DFT results

We ran DFT-r2SCAN on Ta3Sn on SiGe(110) and found that its interface energy is 0.62 J/m².
When SrRuO4 (P-6, #174) is calculated with DFT-r2SCAN, the density is 4.22 g/cm³, the energy above competing phases is 54 meV/atom and the cohesive energy is 5.00 eV/atom.
We ran PET-OMat-S (machine-learned potential) on CrNi (P4/mmm) and found that its lowest optical phonon at the zone centre (negative if imaginary) is 198.9 cm⁻¹.
We ran DFT (LDA) on Pb2NbSnO6 (P4/mmm, #123) and found that its calculated band gap is 0.00 eV.
We ran DFT-r2SCAN on HfAuGa2 (P4/mmm, #123) and found that its plasma frequency is 5.46 eV, its rms Fermi velocity is 7.80 ×10⁵ m/s, its resistivity times mean free path is 13.8 ×10⁻¹⁶ Ω m², its lowest plasma frequency is 5.18 eV, its highest plasma frequency is 5.97 eV and its resistivity times mean free path along best axis is 11.3 ×10⁻¹⁶ Ω m².
When a silver substitutional on silicon (AgSi) in a-O66.67Si33.33 (mean of the individual site values) is calculated with DFT-HSE06 (remark: this method missed its lab check; a learned potential made the glass; HSE06 spreads holes too much in silica), the vertical level above valence band (charge -1 to 0) is 1.13 eV, the vertical level below conduction band (charge -1 to 0) is 6.36 eV, the vertical level above valence band (charge -1 to -2) is 6.17 eV and the vertical level below conduction band (charge -1 to -2) is 1.32 eV.
When a nitrogen substitutional on sulfur (NS) in AgPS (Pnma, #62) (defect formation energy minimized over growth conditions) is calculated with r2SCAN with HSE06 band edges, the formation energy with Fermi level in mid gap is 2.16 eV.
When Cu2U3O8(CO3)2(OH)2·4H2O (P-1) is calculated with r2SCAN+U+rVV10, the net magnetic moment is 0.05 μB per atom.
We ran DFT-PBEsol on Al4NP3 (R3m, #160) (remark: without LO-TO splitting) and found that its highest zone-center phonon frequency is 679 cm⁻¹.
We ran r2SCAN+rVV10 on amorphous Si56Zr23Sr16Mg5 oxynitride with 54% N (remark: a learned potential made the glass) and found that its electronic dielectric constant is 4.03 and its static dielectric constant is 12.7.
When CaAu4Zn2 (I4/mmm, #139) is calculated with DFT-r2SCAN, the shear modulus is 20 GPa and the Young's modulus is 57 GPa.
When monoclinic GeP (C2/m, #12) is calculated with r2SCAN+rVV10, the isochoric specific heat at 298 K is 0.423 J/(g K).
We ran DFT-r2SCAN on Zr2MnAg (P4/mmm) and found that its states at the Fermi level per eV per atom of its element (Zr 4d) is 0.85, its states at the Fermi level per eV per atom of its element (Mn 3d) is 0.27 and its states at the Fermi level per eV per atom of its element (Ag 4d) is 0.053.
When a chlorine interstitial defect (Cl_i) in Al10Si2O19 (Pm, #6) is calculated with r2SCAN, against HSE06's band edges, the defect's deepest level, from the nearer band edge is 1.88 eV and the defect's acceptor level, above the valence-band top is 1.88 eV.
When C14H13BrN2PdS (P-1) is calculated with DFT-HSE06, the calculated band gap is 2.30 eV.
When a tetragonal CuBSe2 (103)/tetragonal Cu2ZnGeS4 (103) heterostructure is calculated with r2SCAN+rVV10 with HSE06 band edges, the valence offset (film less substrate) is 0.41 eV and the conduction offset (film less substrate) is 1.09 eV.